Simulation summary

According to spin-polarised G0W0 from HSE06 (with r2SCAN+U's spin-orbit coupling added), monoclinic YCu2O4 [C2/c] has a conduction-band-edge exchange splitting ΔE_ex (G₀W₀/HSE06 + SOC) of 0.00 eV, a QP band gap E_g (G0W0/HSE06, with SOC) of 2.29 eV and a HSE06+G0W0+SOC energy of the lowest empty d level relative to the conduction band minimum of 0.00 eV.